Crystal, Space group, Case, Theory, Lattice thermal conductivity κ_L in the c direction at 300 K from the phonon BTE with the r2SCAN functional [W/(m·K)]
Ca2PbSnTe4, R-3m, temperature: 300, r2SCAN+rVV10, 1.52